Simulation summary

[DFT-r2SCAN] lithium lanthanum copper oxide (LiLa4CuO8) (Cmmm): E_form = -3.03 eV per atom
[DFT-r2SCAN] Sc-Nb-Mn compound ScNbMn2 (P4/mmm): E_form = 0.00 eV per atom
[r2SCAN+rVV10] barium lanthanum copper oxide (Ba2LaCu3O7) (Pmmm): E_form = -2.09 eV per atom
[DFT-r2SCAN] ScB3O6 (Ibam): E_form = -2.85 eV per atom
[r2SCAN+rVV10] GeSbBr8 (P42/nnm): E_form = -0.51 eV per atom
[DFT-r2SCAN] Ni-Au-Al compound Ni2AuAl (P4/mmm): E_form = -0.36 eV per atom
[rev-vdW-DF2] Ge2Te3 (R-3m): E_form = -0.03 eV per atom
[OFR2] GeTi3C3Sn (Amm2) (remark: doubtful: it includes the strain energy of another functional's geometry): E_form = 0.16 eV per atom